alpha-quartz SiO2 in P3221, As on Si's site next to Zr on Si's site
functional: HSE06 hybrid DFT
remark: the host may rearrange around As_Si–Zr_Si(-1)
trap level Et − Ev (+/-): 4.02 eV
trap depth Ec − Et (+/-): 3.76 eV

O1 Se1 Th1 in #129, point defect Se_O
functional: r2SCAN with HSE06 band edges
trap level Et − Ev (+/0): 0.03 eV
trap depth Ec − Et (+/0): 1.58 eV

bixbyite In2O3, point defect Br_O
functional: DD-RSH-CAM
remark: further charges may be stable
trap level Et − Ev (+/0): 3.67 eV
trap depth Ec − Et (+/0): 0.03 eV

P6 Rb4 Se18 Th2 in #2, point defect I_Se, lattice site 2i, frac. coords [0.27, 0.03, 0.98]
functional: HSE06 hybrid DFT
remark: further charges may be stable
trap level Et − Ev (+/-): 1.27 eV
trap depth Ec − Et (+/-): 1.07 eV

In1 Sb1 Se1 in #8, point defect H_i
functional: HSE06 hybrid DFT
trap level Et − Ev (+/-): 1.13 eV
trap depth Ec − Et (+/-): 0.38 eV

B1 Cu1 Hg2 S4 in #82, point defect Mg_Cu
functional: HSE06 hybrid DFT
remark: further charges may be stable
trap level Et − Ev (+/0): 1.25 eV
trap depth Ec − Et (+/0): 0.00 eV

As2Se3 in C2/m, interstitial H
functional: HSE06 hybrid DFT
trap level Et − Ev (+/-): 0.78 eV
trap depth Ec − Et (+/-): 0.22 eV

AgZn2InTe4 in I-42m, In on Zn's site
functional: HSE06 hybrid DFT
remark: further charges may be stable
trap level Et − Ev (+/0): 1.52 eV
trap depth Ec − Et (+/0): 0.01 eV

luzonite Ga0.75Al0.25As in #215, point defect C_As
functional: HSE06 hybrid DFT
trap level Et − Ev (0/-): 0.04 eV
trap depth Ec − Et (0/-): 1.62 eV

brownmillerite Sr2ScGaO5, point defect Li_Sr
functional: r2SCAN with HSE06 band edges
remark: further charges may be stable
trap level Et − Ev (0/-): 0.85 eV
trap depth Ec − Et (0/-): 3.65 eV

CuPt-ordered In0.5Ga0.5P in #160, point defect Si_Ga
functional: DD-RSH-CAM
trap level Et − Ev (+/0): 1.55 eV
trap depth Ec − Et (+/0): 0.01 eV

Cu1 In1 Se3 Zr1 in #63, point defect Nb_Zr
functional: r2SCAN with HSE06 band edges
trap level Et − Ev (+/0): 0.24 eV
trap depth Ec − Et (+/0): 0.54 eV

SrMgSi in Pnma, Li on Sr's site
functional: r2SCAN with HSE06 band edges
trap level Et − Ev (0/-): 0.01 eV
trap depth Ec − Et (0/-): 0.35 eV

defect zinc-blende Si3P4, point defect Nb_Si
functional: HSE06 hybrid DFT
trap level Et − Ev (+/0): 0.06 eV
trap depth Ec − Et (+/0): 0.95 eV

ordered CdSnAs0.5P1.5 in #5, point defect V_Cd
functional: DD-RSH-CAM
remark: further charges may be stable
trap level Et − Ev (2+/+): 0.32 eV
trap depth Ec − Et (2+/+): 0.68 eV
trap level Et − Ev (+/0): 0.40 eV
trap depth Ec − Et (+/0): 0.60 eV
trap level Et − Ev (0/2-): 0.54 eV
trap depth Ec − Et (0/2-): 0.46 eV

amorphous InGaZnO4, Ru on In's site, mean over sites
functional: HSE06 hybrid DFT
remark: this method failed its lab check; a learned potential made the glass
trap level Et − Ev (3+/2+): 0.21 eV
trap depth Ec − Et (3+/2+): 2.48 eV
trap level Et − Ev (2+/+): 1.31 eV
trap depth Ec − Et (2+/+): 1.38 eV
trap level Et − Ev (+/0): 2.32 eV
trap depth Ec − Et (+/0): 0.37 eV

La10 Se19 in #86, point defect I_Se, Wyck. 2a, frac. coords. 0.25 0.25 0.25
functional: HSE06 hybrid DFT
trap level Et − Ev (+/0): 1.04 eV
trap depth Ec − Et (+/0): 0.01 eV

ferroelectric LiNbO3 in R3c, Cr on Li's site
functional: HSE06 hybrid DFT
remark: further charges may be stable
trap level Et − Ev (2+/+): 4.51 eV
trap depth Ec − Et (2+/+): 0.61 eV

Ir1 S1 Si1 in #14, point defect H_i
functional: r2SCAN with HSE06 band edges
remark: further charges may be stable
trap level Et − Ev (+/-): 1.34 eV
trap depth Ec − Et (+/-): 0.47 eV

AgZn2AlS4 in I-42m, N on S's site
functional: r2SCAN with HSE06 band edges
remark: further charges may be stable
trap level Et − Ev (0/-): 0.85 eV
trap depth Ec − Et (0/-): 2.24 eV

Be1 O3 Zn2 in #44, point defect O_i
functional: r2SCAN with HSE06 band edges
trap level Et − Ev (+/0): 0.69 eV
trap depth Ec − Et (+/0): 2.88 eV
trap level Et − Ev (0/-): 2.57 eV
trap depth Ec − Et (0/-): 1.00 eV

melt-quenched amorphous Al40O60, point defect Sr_Al, averaged over sites
functional: r2SCAN meta-GGA
remark: the same calculation in HSE06 failed its lab check; a learned potential made the glass
trap level Et − Ev (0/-): 0.35 eV

sillimanite (Al2SiO5), Sm on Al's site, site 4c at 0.15 0.25 0.36
functional: r2SCAN with HSE06 band edges
remark: 4f levels left out
trap level Et − Ev (+/0): 1.49 eV
trap depth Ec − Et (+/0): 5.59 eV
trap level Et − Ev (0/2-): 6.84 eV
trap depth Ec − Et (0/2-): 0.23 eV

sodalite-type Ca4Al6O13, point defect Si_Al
functional: r2SCAN with HSE06 band edges
trap level Et − Ev (+/0): 5.40 eV
trap depth Ec − Et (+/0): 0.16 eV

N3 W1 Y1 in #15, point defect W_N, crystallographic site 8f, atomic coordinates (0.13, 0.24, 0.15)
functional: r2SCAN with HSE06 band edges
remark: further charges may be stable
trap level Et − Ev (2-/3-): 3.37 eV
trap depth Ec − Et (2-/3-): 0.01 eV

ordered Ga0.75Al0.25N in #8, point defect N_i
functional: r2SCAN with HSE06 band edges
trap level Et − Ev (2+/+): 0.35 eV
trap depth Ec − Et (2+/+): 3.38 eV
trap level Et − Ev (+/0): 2.10 eV
trap depth Ec − Et (+/0): 1.63 eV
trap level Et − Ev (0/-): 2.72 eV
trap depth Ec − Et (0/-): 1.01 eV

B4 Ca1 S7 in #31, point defect S_B, Wyck. 4b, frac. coords. 0.12 0.67 0.37
functional: DD-RSH-CAM
remark: further charges may be stable
trap level Et − Ev (3+/+): 0.79 eV
trap depth Ec − Et (3+/+): 3.39 eV
trap level Et − Ev (+/0): 1.58 eV
trap depth Ec − Et (+/0): 2.60 eV
trap level Et − Ev (0/-): 1.79 eV
trap depth Ec − Et (0/-): 2.40 eV

AgZnAsO4 in I-4, Ag on Zn's site
functional: DD-RSH-CAM
trap level Et − Ev (0/-): 1.83 eV
trap depth Ec − Et (0/-): 3.02 eV

Cu2 S3 Se1 Sn1 Zn1 in #1, point defect Al_Zn
functional: HSE06 hybrid DFT
trap level Et − Ev (+/0): 1.14 eV
trap depth Ec − Et (+/0): 0.01 eV

Na6CdCl8 in Fm-3m, Cd on Na's site
functional: r2SCAN with HSE06 band edges
trap level Et − Ev (+/0): 4.43 eV
trap depth Ec − Et (+/0): 1.17 eV
trap level Et − Ev (0/-): 4.89 eV
trap depth Ec − Et (0/-): 0.71 eV

HfZr3O8 in P1, Zr vacancy, site 1a at 0.0 0.5 0.56
functional: r2SCAN with HSE06 band edges
trap level Et − Ev (+/0): 0.88 eV
trap depth Ec − Et (+/0): 4.66 eV
trap level Et − Ev (0/-): 1.51 eV
trap depth Ec − Et (0/-): 4.03 eV
trap level Et − Ev (-/2-): 1.72 eV
trap depth Ec − Et (-/2-): 3.82 eV

anatase TiO2, (Mg_Ti–Nb_Ti) defect complex
functional: HSE06 hybrid DFT
remark: the host may rearrange around Mg_Ti–Nb_Ti(+1)
trap level Et − Ev (+/-): 1.02 eV
trap depth Ec − Et (+/-): 2.63 eV